When BSO4F [No. 146] is calculated with DFT (r2SCAN), the net moment is 0.0 μB/atom.
When CsAlC2O6 [No. 148] is calculated with SevenNet-0 (machine-learned potential), the bulk modulus is 46 GPa.
When RuOF3 [No. 19] is calculated with DFT (r2SCAN), the elastic constant (C44) is 44.7 GPa, the elastic constant (C55) is 54.7 GPa and the elastic constant (C66) is 35.3 GPa.
When Sc2Pd9Au [No. 123] is calculated with DFT (r2SCAN), the nearest neighbours (Sc–Pd) is 2.78 Å, the nearest neighbours (Pd–Au) is 2.80 Å and the nearest neighbours (Pd–Pd) is 2.80 Å.
We ran DFT (r2SCAN) on ScZrAu [Cmcm] and found that its field gradient Vzz (Sc) is -0.88 ×10²¹ V/m², its field gradient's asymmetry (Sc) is 0.42, its quadrupole coupling size (Sc) is 4.70 MHz, its highest NQR line (Sc) is 0.989 MHz, its field gradient Vzz (Zr) is 9.90 ×10²¹ V/m² and its field gradient's asymmetry (Zr) is 0.09.
We ran hybrid DFT (HSE06) on Cs3K2CuP2 [No. 166] and found that its theoretical least direct gap is 2.12 eV and its theoretical band gap with spin-orbit coupling is 2.08 eV.
When chalcopyrite MgSiP2 is calculated with DFT (r2SCAN), the Frohlich coupling (hole) is 0.33 and the Frohlich coupling (electron) is 0.29.
When VIrSi [No. 216] is calculated with DFT (PBEsol), the lowest optical phonon at the zone centre (negative if imaginary) is 255.8 cm⁻¹, the mean lattice thermal conductivity at 300 K is 45.46 W/(m K) and the mean lattice thermal conductivity at 300 K with a single isotope of each element is 46.07 W/(m K).
When Ba2TeSe2 [No. 139] is calculated with r2SCAN+rVV10, the theoretical band gap is 1.5 eV.
We ran hybrid DFT (HSE06) on Zn3ScAlO6 [No. 160] and found that its theoretical band gap is 3.9 eV.
When a Ni_{Be} center in BaBe2Si2O7 [No. 31] is calculated with r2SCAN with HSE06 band edges, the zero phonon line (hole capture at charge -1) is 5.02 eV, the relaxation energy (hole capture at charge -1) is 1.65 eV, the mean phonon energy (hole capture at charge -1) is 65 meV, the lower bound on the Huang Rhys factor (hole capture at charge -1) is 25.4 and the emission peak if radiative (hole capture at charge -1) is 3.37 eV.
When Y2Pt6P [No. 166] is calculated with DFT (r2SCAN), the reflectance (450 nm) is 57 %, the reflectance (550 nm) is 59 %, the reflectance (633 nm) is 60 % and the reflectance (650 nm) is 61 %.
When HfNi5P2 [No. 71] is calculated with DFT (r2SCAN), the field gradient Vzz (Hf) is 8.12 ×10²¹ V/m², the field gradient's asymmetry (Hf) is 0.61, the quadrupole coupling size (Hf) is 662 MHz, the highest NQR line (Hf) is 136 MHz, the field gradient Vzz (P) is 1.94 ×10²¹ V/m² and the field gradient's asymmetry (P) is 0.39.
When Cu6SnWSe8 [No. 216] (temp. 600 K) is calculated with DFT (r2SCAN), the cubic forces at classical thermal displacements percent of harmonic is 29, the four phonon percent of heat carrying phonons scattering is 22 and the tunnelling percent of conductivity is 7.
We ran DFT (r2SCAN) on Ba3Al10TiO20 [No. 12] and found that its highest phonon frequency is 988 cm-1, its highest longitudinal phonon frequency at gamma is 986 cm-1, its mean phonon frequency is 436 cm-1, its Debye temperature of the mean phonon frequency is 837 K, its widest phonon gap is 12 cm-1 and its zero point energy is 81.1 meV/atom.
When Cs3Ca2H7 [No. 139] is calculated with DFT (r2SCAN), the bulk over shear modulus is 1.49, the longitudinal sound speed is 3.42 km/s, the transverse sound speed is 2.04 km/s, the mean sound speed is 2.25 km/s, the Debye temperature is 240 K and the minimum lattice thermal conductivity is 0.53 W/(m K).
When ordered SrNi2Sb1.5As0.5 [No. 115] is calculated with DFT (r2SCAN), the field gradient Vzz (Sr) is 0.63 ×10²¹ V/m², the field gradient's asymmetry (Sr) is 0.95, the quadrupole coupling size (Sr) is 4.64 MHz, the highest NQR line (Sr) is 0.713 MHz, the field gradient Vzz (As) is -13.6 ×10²¹ V/m² and the field gradient's asymmetry (As) is 0.00.
When RaZr(AsO4)2 [C2/m] is calculated with DFT (r2SCAN), the electron density of states mass is 2.1 m_e, the effective density of conduction states at 300 K is 7.5e+19 per cm³, the distance to the next conduction band is 0.76 eV, the hole mass is 3.7 m_e, the hole density of states mass is 7.0 m_e and the effective density of valence states at 300 K is 4.6e+20 per cm³.
We ran DFT (r2SCAN) on V5CrRu4 [No. 123] (remark: metallic, and in good metals electrons carry most of the heat) and found that its bulk over shear modulus is 2.04, its longitudinal sound speed is 6.31 km/s, its transverse sound speed is 3.43 km/s, its mean sound speed is 3.83 km/s, its Debye temperature is 482 K and its minimum lattice thermal conductivity is 1.3 W/(m K).
We ran HSEsol on cubic ReO3 [No. 221] and found that its lowest optical phonon at the zone centre (negative if imaginary) is 388.5 cm⁻¹.
When a neutral Ru-on-Sn antisite in Ru2GeSn [P4/mmm] (32-atom cell, from the pure elements) is calculated with hybrid DFT (HSE06) (remark: doubtful: it includes the strain energy of another functional's geometry), the defect formation energy is 1.5 eV.
We ran DFT (r2SCAN) on AcAg4Cd2 [I4/mmm] and found that its colour CIELAB (L*) is 82, its colour CIELAB (a*) is 5, its colour CIELAB (b*) is 4 and its colour CIELAB (C*) is 7.
When Cs6CdO4 [P63mc] is calculated with r2SCAN+rVV10, the nearest neighbours (Cd–O) is 2.19 Å and the nearest neighbours (Cs–O) is 2.79 Å.
We ran DFT (r2SCAN) on YPd2GeSi [No. 107] and found that its colour CIELAB (L*) is 75, its colour CIELAB (a*) is 5, its colour CIELAB (b*) is 11 and its colour CIELAB (C*) is 12.
We ran DFT (r2SCAN) on ZrZnGaAl [No. 47] and found that its volume is 17 Å³/atom.
We ran DFT (LDA) on CdAl4N4Te [No. 160] and found that its density of states within about 0.2 eV of the Fermi level is 0.148 states/eV per atom.
When amorphous Y73Hf21Al6 oxynitride with 40% N is calculated with r2SCAN with HSE06's shift (remark: a learned potential made the glass), the theoretical Tauc gap is 3.288 eV and the refractive index at 633 nm is 2.279.
We ran DFT (r2SCAN) on Sc3Pt2Si4 [C2/m] and found that its mean Bader basin volume (Sc) is 10.9 Å³, its mean Bader basin volume (Pt) is 25.3 Å³ and its mean Bader basin volume (Si) is 17.0 Å³.
When Ga4GeSb2Te [No. 121] is calculated with r2SCAN+rVV10, the vibrational free energy (50 K) is 27 meV/atom, the vibrational free energy (100 K) is 22 meV/atom, the vibrational free energy (200 K) is -1 meV/atom, the vibrational free energy (298 K) is -35 meV/atom, the vibrational free energy (600 K) is -181 meV/atom and the vibrational free energy (1000 K) is -435 meV/atom.
When RbYbBr3 [No. 62] is calculated with r2SCAN+rVV10 shifted to the HSE06 gap, the onset of direct absorption at 1 per μm is 3.81 eV, the theoretical onset above band gap is 0.75 eV, the onset of direct absorption at 10 per μm is 3.99 eV, the direct absorption at 589 nm is 0.00 per μm and the efficiency of an ideal solar cell 0.5 μm thick by direct absorption is 1.7 %.
When Ba3Bi2FeO9 [No. 164] (temp. 300 K) is calculated with r2SCAN+U, the cubic forces at classical thermal displacements percent of harmonic is 18, the four phonon percent of heat carrying phonons scattering is 18 and the tunnelling percent of conductivity is 27.
When IrPt2PdSi4 [No. 6] is calculated with LAK (remark: doubtful: it includes the strain energy of another functional's geometry), the energy of formation is -0.6 eV/atom.